Calculated properties

CO2 (P6222); SevenNet-0 (machine-learned potential); volume of the conventional unit cell 74.70 Å³; number of formula units Z 3; volume per atom 8.300 Å³
MgAl2Se4 (I-4); SOGGA; conventional cell volume 345.2 Å³; number of formula units Z 2
Rb4CdAsP (R3m); PBEsol; conventional cell volume (hexagonal axes, 21 atoms) 848.3 Å³
Cr2WO6 (P321); r2SCAN+U; cell volume V (Z = 3) 278.6 Å³
beta'-Mo9O26; HSE06; unit cell volume 1007 Å³; number of atoms in the cell 70
PtAg3 (Pm-3m); SOGGA; cell volume V 63.53 Å³; number of atoms in the cell 4
In4LaCd (P4/mmm); PET-OMAD-S (machine-learned potential); volume of the conventional unit cell 154.4 Å³; number of formula units Z 1; volume per atom 25.74 Å³
YNiCuSi2 (I-4m2); TM; unit-cell volume 148.8 Å³; number of atoms in the cell 10
KRhSSe (R3m); LDA; volume of the conventional unit cell (hexagonal axes, Z = 3) 244.9 Å³
Lu3V3C5 (P63/mmc); PBE; unit cell volume (22 atoms) 290.2 Å³; volume per atom 13.19 Å³
EuMnSi (Pnma); PBE; conventional cell volume (Z = 4) 228.4 Å³
NaTl2TaO4 (Cm); N12; volume of the unit cell (Z = 2) 307.4 Å³